DFT results

Within r2SCAN, GdHoAg2O4 (P-3m1) is found to have a formation energy of -2.4 eV/atom.
Within r2SCAN, MgVCu4Al2 (P4/mmm) is found to have a formation energy of -0.2 eV/atom.
Within r2SCAN+rVV10, Li2SrSnTe4 (I-42m) is found to have a formation energy of -1.0 eV/atom.
Within r2SCAN, Yb3Pd4 (R-3) is found to have a formation energy of -0.8 eV/atom.
Lu3Pd5 (Cmcm) was studied in r2SCAN, where its formation energy equals -1.0 eV/atom.
Within r2SCAN, Ce3Nd4PmN8 (R-3m) is found to have a formation energy of -1.7 eV/atom.
Within r2SCAN, TiCoBi (F-43m) is found to have a formation energy of -0.3 eV/atom.
Within r2SCAN, BaAl2 (Imma) is found to have a formation energy of -0.3 eV/atom.
Er6PtI10 (P-1) (treated as non-magnetic) was studied in r2SCAN+rVV10, where its formation energy equals -1.4 eV/atom.
Within r2SCAN, Sc6PtSn2 (P-62m) is found to have a formation energy of -0.8 eV/atom.
Within rev-vdW-DF2, In4SeS3 (P1) is found to have a formation energy of -0.6 eV/atom.
Within r2SCAN+rVV10, InSb2S4F (C2/m) is found to have a formation energy of -0.8 eV/atom.
Within SevenNet-0 (machine-learned potential), Cu6Se (R-3m) (remark: doubtful: it relaxed to a cell whose proportions differ from the given one's by over 8%) is found to have a formation energy of 0.1 eV/atom.
Pb5SeTe4 (C2/m) was studied in GAM, where its formation energy equals -0.3 eV/atom.
Within PBEsol, Ca4Au2O (P2_1/m) is found to have a formation energy of -1.2 eV/atom.
Within HSE06, Tl2O6BrCl (R3m) is found to have a formation energy of -0.2 eV/atom.